Calculated properties

r2SCAN+U+rVV10 shifted to the HSE06 gap run on MnAuCl₄ in C2/c finished: theoretical excess of the optical onset over the energy gap = 0.00 eV, optical absorption edge at 10 μm⁻¹ (direct transitions only) = 0.97 eV, direct absorption coefficient at 589 nm = 7.1 per μm, ideal solar cell efficiency for a 0.5 μm thick absorber with direct absorption only = 31.0 %
r2SCAN shifted to the HSE06 gap run on CuSiAsS in R3m finished: theoretical excess of the optical onset over the energy gap = 0.49 eV, optical absorption edge at 10 μm⁻¹ (direct transitions only) = 2.20 eV, direct absorption coefficient at 589 nm = 3.7 per μm, ideal solar cell efficiency for a 0.5 μm thick absorber with direct absorption only = 18.3 %
r2SCAN shifted to the HSE06 gap run on Y₂CS in R3̄m finished: theoretical excess of the optical onset over the energy gap = 0.31 eV, optical absorption edge at 10 μm⁻¹ (direct transitions only) = 1.05 eV, direct absorption coefficient at 589 nm = 24 per μm, ideal solar cell efficiency for a 0.5 μm thick absorber with direct absorption only = 9.6 %
r2SCAN+rVV10 shifted to the HSE06 gap run on defect chalcopyrite ZnGa₂Te₄ finished: theoretical excess of the optical onset over the energy gap = 0.28 eV, optical absorption edge at 10 μm⁻¹ (direct transitions only) = 2.65 eV, direct absorption coefficient at 589 nm = 1.3 per μm, ideal solar cell efficiency for a 0.5 μm thick absorber with direct absorption only = 17.5 %
r2SCAN shifted to the HSE06 gap run on Pb6Sb2O13 in Imm2 finished: theoretical excess of the optical onset over the energy gap = 0.55 eV, optical absorption edge at 10 μm⁻¹ (direct transitions only) = 3.68 eV, direct absorption coefficient at 589 nm = 0.00 per μm, ideal solar cell efficiency for a 0.5 μm thick absorber with direct absorption only = 6.3 %
r2SCAN+rVV10 shifted to the HSE06 gap run on Cs₄P₃ in Cmcm finished: theoretical excess of the optical onset over the energy gap = 0.17 eV, optical absorption edge at 10 μm⁻¹ (direct transitions only) = 1.01 eV, ideal solar cell efficiency for a 0.5 μm thick absorber with direct absorption only = 21.0 %
r2SCAN+rVV10 shifted to the HSE06 gap run on Cs₂Pr₂ThTe₆ in C2/m (remark: 4f levels left out) finished: theoretical excess of the optical onset over the energy gap = 0.54 eV, optical absorption edge at 10 μm⁻¹ (direct transitions only) = 2.68 eV, direct absorption coefficient at 589 nm = 0.00 per μm, ideal solar cell efficiency for a 0.5 μm thick absorber with direct absorption only = 8.8 %
r2SCAN+U shifted to the HSE06 gap run on NiSn₃F₉ in Cc finished: theoretical excess of the optical onset over the energy gap = 0.13 eV, optical absorption edge at 10 μm⁻¹ (direct transitions only) = 1.63 eV, ideal solar cell efficiency for a 0.5 μm thick absorber with direct absorption only = 23.3 %
r2SCAN+U shifted to the HSE06 gap run on Sr₃CoRu₂O₉ in P3̄m1 finished: theoretical excess of the optical onset over the energy gap = 0.38 eV, optical absorption edge at 10 μm⁻¹ (direct transitions only) = 2.20 eV, direct absorption coefficient at 589 nm = 6.2 per μm, ideal solar cell efficiency for a 0.5 μm thick absorber with direct absorption only = 18.8 %
r2SCAN+U shifted to the HSE06 gap run on Ce₂Ta₂O₇Cl₂ in C2/m finished: theoretical excess of the optical onset over the energy gap = 0.04 eV, optical absorption edge at 10 μm⁻¹ (direct transitions only) = 5.84 eV, direct absorption coefficient at 589 nm = 0.00 per μm, ideal solar cell efficiency for a 0.5 μm thick absorber with direct absorption only = 9.1 %
r2SCAN+rVV10 shifted to the HSE06 gap run on KScSe₂ in R3̄m finished: theoretical excess of the optical onset over the energy gap = 0.82 eV, optical absorption edge at 10 μm⁻¹ (direct transitions only) = 3.21 eV, direct absorption coefficient at 589 nm = 0.00 per μm, ideal solar cell efficiency for a 0.5 μm thick absorber with direct absorption only = 2.4 %
r2SCAN+rVV10 shifted to the HSE06 gap run on Rb₄Th₂(P₂Se₆)₃ in P1̄ finished: theoretical excess of the optical onset over the energy gap = 0.21 eV, optical absorption edge at 10 μm⁻¹ (direct transitions only) = 2.91 eV, direct absorption coefficient at 589 nm = 0.00 per μm, ideal solar cell efficiency for a 0.5 μm thick absorber with direct absorption only = 11.7 %